DFT results

Within r2SCAN meta-GGA, Ti5Si2As (I4/mcm) is found to have a volume of 15 Å³/atom.
RbCuNb3Cl9 (P-1) was studied in r2SCAN meta-GGA, where its bulk over shear modulus equals 1.87, its longitudinal sound speed equals 3.34 km/s, its transverse sound speed equals 1.87 km/s, its mean sound speed equals 2.08 km/s, its Debye temperature equals 216 K and its minimum lattice thermal conductivity equals 0.48 W/(m K).
Li8TaO6 (P-1) was studied in r2SCAN meta-GGA, where its bulk modulus equals 106 GPa.
CoN (cobalt mononitride) (F-43m) (9 GPa) was studied in r2SCAN meta-GGA, where its density of states within about 0.2 eV of the Fermi level equals 0.693 states/eV per atom and its mean Fermi velocity equals 5.095 10⁵ m/s.
Within r2SCAN meta-GGA, Mg2TaRh5B2 (P4/mbm) is found to have an electrons per atom (filled shells, Ta 5d) of 3.8, a band centre from the Fermi level (filled shells, Ta 5d) of -3.73 eV, an electrons per atom (filled shells, Rh 4d) of 8.3, a band centre from the Fermi level (filled shells, Rh 4d) of -3.44 eV, an electrons per atom (filled shells, B 2p) of 2.5 and a band centre from the Fermi level (filled shells, B 2p) of -4.85 eV.
Mn3Rh12Ir (P4/mmm) was studied in r2SCAN meta-GGA, where its sizes of spin moments (with spin-orbit coupling, Mn) equals 3.73 μB.
Within r2SCAN meta-GGA, Ta4NiGe (P4/mcc) is found to have a theoretical band gap of 0.0 eV.
AgSnP2Se6 (C2) was studied in r²SCAN+rVV10, where its nearest neighbours (P–Se) equals 2.19 Å, its nearest neighbours (Ag–Se) equals 2.83 Å and its nearest neighbours (Sn–Se) equals 2.86 Å.